r2SCAN shifted to the HSE06 gap run on LuScN2 (R-3m) finished: refractive index at 589 nm (across c) = 3.48, refractive index at 589 nm (along c) = 3.46
DFT (r2SCAN) run on MgFeAl₉ (No. 194) finished: mean Bader charge (Mg) = 1.36 e, mean Bader charge (Fe) = -5.19 e, mean Bader charge (Al) = 0.43 e
r2SCAN + SOC run on LaBi5O9 (Cm) (remark: The undoped crystal's own electrons and holes change the coefficient by 10 μV/K or more up to 10¹⁸ per cm³ at 900 K, and the second set's often at heavier doping and lower temperature too. Those values hang on the gap, and on giving electrons and holes the same relaxation time. r2SCAN usually makes a gap too narrow. HSE06 gives these bands a gap of 2.06 eV) finished: undoped Seebeck coefficient (900 K) = -503 μV/K
r2SCAN with HSE06 band edges run on BeTe(001)/Pd interface (remark: this method failed a lab check: a barrier's change between two contacts on one III–V crystal; this method failed a lab check: a barrier's change between two nitrides or other such compounds on Si or Ge) finished: electron barrier = 1.95 eV, hole barrier = 0.459 eV